Computed values

Calculations on BaPt2Ga (space group Pmmn) with r²SCAN yield a bandwidth of hyperbolic dispersion of 0.24 eV and a mean imaginary part of the interband dielectric function from 800 to 2500 nm of 20.